## CaAg4Sb2 in R-3m
GGA-PBE results
conventional cell volume (hexagonal axes, 21 atoms): 476.8 Å³
volume per atom: 22.71 Å³

## AsS2 in C2/m
r²SCAN+rVV10 results
conventional cell volume: 516.5 Å³
number of formula units Z: 8

## Ag4Y5KO10 in P-3m1, no. 164
r²SCAN results
volume of the unit cell (Z = 1): 327.8 Å³

## SnPbO3 in P4mm, no. 99
LDA results
volume of the unit cell (5 atoms): 66.80 Å³